Calculated properties

- TaIrRhIn [I-4m2]: r2SCAN resistivity from phonons at 300 K (in the basal plane) 103.4 μΩ cm, resistivity from phonons at 300 K (along c) 17.16 μΩ cm, electron-phonon coupling constant λ 0.209, electrons' mean free path at 300 K 12.69 nm